TaIrGe in F-43m was studied in WC, where its hole mass (harmonic mean over directions) equals 0.661 m_e.
Cd2SO4 in P2/c was studied in r2SCAN, where its hole mass (harmonic mean over directions) equals 0.545 m_e.
Within r2SCAN, tetragonal LaTaN2S in P4mm, tetragonal (remark: doubtful: two programs disagree under PBEsol) is found to have a hole mass (harmonic mean over directions) of 2.744 m_e.
Within PBEsol, trigonal Al2BPAs2 in P3m1, trigonal is found to have a hole mass (harmonic mean over directions) of 0.237 m_e, a shear modulus (Hill average) of 45.61 GPa, a Young's modulus (Hill average) of 116.1 GPa, an elastic constant C11 of 137.7 GPa and an elastic constant C12 of 51.16 GPa.